Task: estimate the r²SCAN+rVV10 result for MnTeS<sub>4</sub> (space group P2/m, #10).
Answer: states at the Fermi level 0.047 per eV per atom

Task: estimate the r²SCAN result for Pd<sub>5</sub>Au<sub>6</sub>Zn (space group Cmmm, #65).
Answer: states at Fermi level with spin-orbit coupling 0.38 per eV per atom

Q: What does r²SCAN give for Y<sub>2</sub>Pt<sub>4</sub>InSi<sub>3</sub> (space group P-4m2, #115)?
A: The elastic constant (C11) is 202 GPa, the elastic constant (C12) is 94.7 GPa, the elastic constant (C13) is 147 GPa, the elastic constant (C33) is 204 GPa, the elastic constant (C44) is 54.5 GPa and the elastic constant (C66) is 20.7 GPa.

Task: estimate the r²SCAN result for Co<sub>3</sub>CrN<sub>4</sub> (space group I-42m, #121).
Answer: reflectance (450 nm) 55 %, reflectance (550 nm) 56 %, reflectance (633 nm) 54 % and reflectance (650 nm) 54 %

Task: estimate the HSE06+SOC result for conduction electrons in gallium arsenide (space group P4<sub>2</sub>/mnm, #136).
Answer: Seebeck coefficient at 900 K (doping 1e+18 per cm³) -535 μV/K, Seebeck coefficient at 900 K (doping 1e+19 per cm³) -340 μV/K and Seebeck coefficient at 900 K (doping 1e+20 per cm³) -173 μV/K

Task: estimate the r²SCAN result for MgAgInGa (space group R3m, #160).
Answer: resistivity times mean free path along worst axis 19.6 ×10⁻¹⁶ Ω m²

Q: What does r²SCAN give for Y<sub>2</sub>Ag<sub>5</sub>Al<sub>5</sub> (space group Pmmm, #47)?
A: The resistivity times mean free path along worst axis is 19.0 ×10⁻¹⁶ Ω m².

Q: What does HSE06 give for Ge-site Al in Hf<sub>3</sub>GeO<sub>8</sub> (space group I-42m, #121)?
A: The transition level above valence band (+3/+1) is 0.69 eV, the transition level below conduction band (+3/+1) is 5.70 eV, the transition level above valence band (+1/-1) is 0.96 eV and the transition level below conduction band (+1/-1) is 5.42 eV.

Q: What does r²SCAN give for SrMg<sub>3</sub>In (space group I4mm, #107)?
A: The density is 3.16 g/cm³, the energy above competing phases is 79 meV/atom, the cohesive energy is 2.04 eV/atom and the states at Fermi level is 0.69 per eV per atom.

Task: estimate the r²SCAN result for CeSiBO<sub>5</sub> (space group P3<sub>1</sub>, #144) (remark: without scattering by spins).
Answer: lattice thermal conductivity along a at 300 K by the Boltzmann equation in r2SCAN 3.54 W/(m K), lattice thermal conductivity along b at 300 K by the Boltzmann equation in r2SCAN 3.54 W/(m K), lattice thermal conductivity along c at 300 K by the Boltzmann equation in r2SCAN 6.11 W/(m K), mean lattice thermal conductivity with one isotope of each element at 300 K by the Boltzmann equation in r2SCAN 4.42 W/(m K) and lattice thermal conductivity in its best direction at 300 K by the Boltzmann equation in r2SCAN 6.11 W/(m K)

Q: What does r²SCAN give for ZrNi<sub>2</sub>Ga<sub>3</sub> (space group P6/mmm, #191)?
A: The electrons per atom (filled shells, Ga 4p) is 2.5 and the band centre from the Fermi level (filled shells, Ga 4p) is -4.25 eV.

Task: estimate the r²SCAN+rVV10 result for I-43d Cu15Si4(100) on Fm-3m BaS(100) (remark: this method failed a lab check: work of separation).
Answer: work of separation 0.98 J/m²